Crystal	Space group	Case	Theory	Remark	Result
CaMg3O4	Pmmm, no. 47	-	r2SCAN	-	bulk modulus B 149 GPa
inverse perovskite Sr3SnO	-	oxygen vacancy defect (Vac_{O}), in the growth that favours it most	r²SCAN+rVV10 with HSE06 band edges	further charges may be stable	formation energy at the VBM for charge state +1 0.58 eV; formation energy at the VBM for charge state 0 0.73 eV
lanthanum diphosphide	Cc, no. 9	-	r²SCAN+D4	-	calculated width of the largest electronic gap close to EF 0.740 eV; calculated E_LUMO − E_HOMO 0.740 eV
LiBaBO3	P2_1/c, no. 14	at 300 K	r2SCAN	-	frequency ω at which the normalized cumulative κL reaches 50% 50 cm⁻¹
amorphous Zn46Ga34Hf20 oxide	-	-	r²SCAN+rVV10	a learned potential made the glass	material density 6.320 g/cc; modulus of elasticity 101.264 GPa; average cation CN 4.649; average bond distance 1.978 Å; E_form -2.244 eV/atom
TlCuS	P4/nmm, no. 129	-	HSE06	-	calculated bandgap energy 0.66 eV
indium gallium zinc oxide	P2/m, no. 10	silicon–vacancy defect pair (Si_{Ga}–Vac_{In}), an ordered alloy	HSE06	Si_Ga–v_In(+2) can rearrange into a lower defect; the host may rearrange around Si_Ga–v_In(+2); a lower state of Si_Ga–v_In(+2) may be missing; Si_Ga–v_In can rearrange into a lower defect	spin magnetic moment in the +2 charge state 2 μ_B
Ga7BN8	Cm, no. 8	-	r2SCAN	-	bulk modulus B 209 GPa
CaLaZn2Si2	P-3m1, no. 164	-	r2SCAN	-	nearest-neighbour Zn–Si distance 2.42 Å; nearest-neighbour Ca–Si distance 3.23 Å; nearest-neighbour La–Zn distance 3.23 Å
SnGeOF2	C2/m, no. 12	at 300 K	r²SCAN+rVV10	-	3rd-order/2nd-order force ratio in percent for thermal displacements with classical statistics 19; percentage contribution of four-phonon processes to the scattering of heat-carrying phonons 21; percentage contribution of tunneling to thermal conductivity 17
amorphous germanium-antimony-tellurium (13 at.% Ge, 14 at.% Sb and 73 at.% Te)	-	-	r²SCAN+rVV10	a learned potential made the glass; this method failed its lab check; its conductivities tend to be low	κ at 300 K in the Allen-Feldman model 0.152 W m⁻¹ K⁻¹; thermal diffusivity (300 K) 0.130 mm²/s
SrCa3V4O12	Pm	-	r²SCAN+U	-	average Bader volume of Sr 14.5 Å3; average Bader volume of Ca 11.4 Å3; average Bader volume of V 6.7 Å3; average Bader volume of O 12.0 Å3
Ba2ScO4	I4/mmm	(100) surface, 10.3 Å film	r2SCAN	-	density of states N(E) averaged over approximately EF ± 0.2 eV 1.101 states/eV per atom
La2FePt3As4	P-4m2, no. 115	-	r2SCAN	-	DOS at the Fermi level (SOC included) 0.46 per eV per atom
BaPd2SnSb	P2_1/m, no. 11	-	r2SCAN	-	CIELAB lightness L* 78; a* coordinate in CIELAB color space 1; b* value 35; chroma (C*ab) 35
Mn3Ag	Pm-3m, no. 221	-	r2SCAN	-	mean atomic volume 15.7 Å^3/atom